Computed values

Within AMSET without the carriers' screening of phonons (r2SCAN's bands fitted to HSE06's, with spin-orbit coupling), Li2 S3 Si1 (Cmc2$_1$) is found to have a hole mobility at 600 K (AMSET) of 4 cm²/(V s), a maximum p-type power factor at 600 K from AMSET of 6.3 μW/(cm K²), an AMSET-predicted Seebeck coefficient α at n$_h$ = 10¹⁹ cm⁻³ and T = 600 K of 505 μV/K, a ZT_max (p-type, T = 600 K, κ$_{ph}$ assumed) of 0.32, a second-best-axis μ$_p$ at 600 K computed with AMSET of 3 cm²/(V s) and an intrinsic hole–polar-phonon scattering rate at 600 K of 260.4 per ps. Within r2SCAN+U, Cl1 O12 U5 (Pmma) is found to have a volume of 16.2 A^3/atom. Within r2SCAN, Ca4 Mg1 N6 Si2 (Fddd) is found to have an elastic stiffness C44 of 57.7 GPa, an elastic stiffness C55 of 33.0 GPa and an elastic stiffness C66 of 33.8 GPa. SrCaAu2Zn2 (P-3m1) was studied in BEEF-vdW, where its volume equals 24.8 A^3/atom. The (131) surface plane of B6 Hf3 Nb2 (Cmmm) was studied in r2SCAN, where its E$_{vac}$ − E$_F$ equals 4.02 eV. Within r2SCAN, NaBeN (Cmce) is found to have a mean Bader basin volume V$_{Bader}$ of Na of 8.6 Å3, a mean Bader basin volume V$_{Bader}$ of Be of 1.8 Å3 and a mean Bader basin volume V$_{Bader}$ of N of 22.0 Å3. Within r2SCAN, C3 Eu4 I3 Li1 N6 (P6$_3$/mmc) is found to have a N 2p orbital occupancy per atom of 3.9, a centre of gravity of the occupied N 2p states with respect to the top of the valence band of -5.98 eV, an I 5p orbital occupancy per atom of 5.4 and a centre of gravity of the occupied I 5p states with respect to the top of the valence band of -5.17 eV. Al2 Sn1 Te1 (I$\bar{4}$2d) was studied in HSE06, where its theoretical band-gap energy equals 1.66 eV. Nb2 Te6 Zr1 (P$\bar{3}$1m) was studied in rVV10, where its lowest ω$_{opt}$(Γ) (< 0 if imaginary) equals 70.66 1/cm. Within HSE06, Cu1 Ga1 Ir1 Mg1 (F$\bar{4}$3m) is found to have a lowest ω$_{opt}$(Γ) (< 0 if imaginary) of 109.5 1/cm. Li2 Mg1 Sn1 Te4 (I$\bar{4}$) (at p = 3 GPa) was studied in HSE06, where its lowest ω$_{opt}$(Γ) (< 0 if imaginary) equals 36.45 1/cm. C1 Sn1 (P3m1) ((0001) biaxial strain, ε = +0.8%) was studied in r2SCAN, where its volume equals 16.3 A^3/atom. Within HSE06, γ-Ni$_2$SiO$_4$ (at p = 20 GPa) is found to have a total magnetic moment per atom of 0.57 μB/atom. Within G0W0@r2SCAN, La1 N3 O1 Th2 (R$\bar{3}$m) is found to have a theoretical fundamental band gap from G₀W₀ of 2.58 eV. Within PBEsol, Cs2 F1 Rb1 Te1 (P4/mmm) (remark: without LO-TO splitting) is found to have a top zone-centre optical mode of 176 1/cm. Within N12, Cs1 H4 K1 Rb2 (P4/mmm) ((001) biaxial strain, ε = -3%) is found to have a lowest ω$_{opt}$(Γ) (< 0 if imaginary) of 28.20 1/cm. Within PBE0, a pair made of interstitial H and interstitial H in θ-Al$_2$O$_3$ (C2/m) is found to have a charge-state transition level (2+/0) referenced to the VBM of 3.85 eV and a charge-state transition level (0/2-) referenced to the VBM of 5.46 eV. Rb2BaPt2(CN)8 (P4/mmm) was studied in r2SCAN, where its bulk modulus B$_0$ equals 23 GPa. CeCoSi3 (I4mm) (plane: (0 0 1), along: 1 0 0) was studied in PBEsol, where its ideal shear strength equals 15.6 GPa and its shear strain γ at the maximum of the stress–strain curve equals 25 %. Within r2SCAN, F7 In1 Sn1 (P2$_1$/c) is found to have an electron Fröhlich coupling constant of 3.29, an electron polaron stabilization energy of 158 meV, an e⁻ polaron eff. mass of 0.87 mₑ and a mean polar LO phonon energy of 46 meV. Within r2SCAN, the (101) surface plane of Au2 Ge2 Sr1 (I4/mmm) (Au-terminated, with Ge beneath and, on the other side, Sr-terminated, with Au beneath) is found to have a surface energy averaged over both terminations of 0.82 J m-2 and a directionally averaged mean tensile surface stress f of 1.4 N/m. Within r2SCAN, IrTe2 (C2/m) is found to have an average imaginary part of the interband relative permittivity (800–2500 nm) of 16. Within LDA, ε-NbN (optimized at 1.5 GPa from an initial P63/mmc cell) is found to have a N(E) within ~0.2 eV of E$_F$ of 0.570 states/eV per atom. Within r2SCAN+rVV10, C$_{14}$H$_{10}$Br$_2$Cu$_2$N$_4$ (P2$_1$/c) is found to have a Cu 3d orbital occupancy per atom of 9.7, a centre of gravity of the occupied Cu 3d states with respect to the top of the valence band of -1.01 eV, a C 2p orbital occupancy per atom of 2.6, a centre of gravity of the occupied C 2p states with respect to the top of the valence band of -6.18 eV, a N 2p orbital occupancy per atom of 3.1 and a centre of gravity of the occupied N 2p states with respect to the top of the valence band of -6.00 eV. Ba2 Br1 Cu1 O2 (R$\bar{3}$m) was studied in PBEsol, where its lowest ω$_{opt}$(Γ) (< 0 if imaginary) equals 43.60 1/cm, its direction-averaged lattice contribution to the thermal conductivity at 300 K equals 3.638 W/(m K), its in-plane (⊥ c) lattice thermal conductivity at 300 K equals 3.869 W/(m K), its lattice thermal conductivity κ$_L$ along c at 300 K equals 3.175 W/(m K) and its average lattice thermal conductivity of the isotopically pure crystal at 300 K equals 3.663 W/(m K). MgPd (110) (Pm$\bar{3}$m) on top of LaGaO$_3$ (001) (Pnma) was studied in r2SCAN+rVV10 with HSE06 band edges (remark: this method failed a lab check: a barrier's change between two metals on one substrate), where its n-type barrier height equals 2.11 eV and its p-type barrier height equals 3.39 eV. Au4 Cu2 Zn1 (I4/mmm) was studied in r2SCAN, where its minimum gold–zinc bond distance d$_{min}$ equals 2.66 Å and its minimum copper–gold bond distance d$_{min}$ equals 2.66 Å. Ga$_2$O$_3$ (0001) (R$\bar{3}$c) on a TiAl (101) (P4/mmm) substrate was studied in r2SCAN+rVV10 (remark: this method missed its lab check), where its out-of-plane static dielectric constant of the film equals 17.8. Within r2SCAN with HSE06 band edges, La at the Sr position in Mo1 O4 Sr1 (P2$_1$/c) (remark: further charges may be stable) is found to have a zero-phonon line energy E$_{ZPL}$ for capture of a hole by the defect with charge 0 of 4.81 eV, a relaxation energy for hole capture in charge state 0 of 1.23 eV, an average phonon energy for hole capture in charge state 0 of 67 meV, a lower bound on the Huang–Rhys factor S for hole capture in charge state 0 of 18.4, a classical energy barrier for hole capture by multiphonon emission at charge 0 of 2.62 eV and an emission peak energy for radiative hole capture in charge state 0 of 3.58 eV. Cd4 S5 Zn1 (R3m) ((0001) biaxial strain, ε = +2.4%) was studied in Stillinger-Weber (force field), where its strain energy E$_s$ equals 12.00 meV/atom and its mean biaxial stress (tension positive) equals 3.283 GPa. Within HSE06 with spin–orbit coupling, hole transport in Be1 Cd4 S5 (I$\bar{4}$) is found to have a S at carrier concentration 1e+18 cm⁻³ and T = 900 K of 748 μV/K, a S at carrier concentration 1e+19 cm⁻³ and T = 900 K of 550 μV/K, a S at carrier concentration 1e+20 cm⁻³ and T = 900 K of 353 μV/K and a S at carrier concentration 1e+21 cm⁻³ and T = 900 K of 165 μV/K. Within r2SCAN+rVV10, Cl6 Cs2 Eu1 Na1 (Fm$\bar{3}$m) is found to have a volume of 30.8 A^3/atom.